Simulation summary

Calculations on Ir₃RhCu in No. 8 with r²SCAN yield an average distance between Ir and its 12 nearest neighbours of 2.682 angstrom and an average distance between Rh and its 12 nearest neighbours of 2.684 angstrom.